Computed values

cubic Cu4ZnCdO8 (#216)
functional: HSE06
net magnetic moment: 8.00 μB per formula unit

tetragonal Ti4Fe3Hg3 (#123)
functional: r2SCAN
remark: the magnetic order is undecided
net magnetic moment: 0.00 μB per formula unit

orthorhombic BaCu3O4 (#65)
functional: r2SCAN
total magnetic moment: 0.00 μB/formula unit

monoclinic MgMn3STe3 (#5)
functional: r2SCAN
total spin moment: 0.00 μB/formula unit